DFT results

r2SCAN+rVV10 predicts that Y6SbAs2Se3 in C2/m, No. 12 has a volume of the conventional unit cell (24 atoms) of 599.0 Å³. r2SCAN+rVV10 gives K2TlRuCl6 in P-1, No. 2 a volume of the conventional unit cell (10 atoms) of 277.6 Å³. DFT-r2SCAN gives Ba3TaPb2O9 in P4/mmm a volume of the conventional unit cell of 235.0 Å³, a number of formula units Z of 1 and a volume per atom of 15.67 Å³. GFN1-xTB (tight binding) predicts that In6AlGaN8 in Pm, No. 6 has a volume of the conventional unit cell of 256.1 Å³ and a number of atoms in the cell of 16.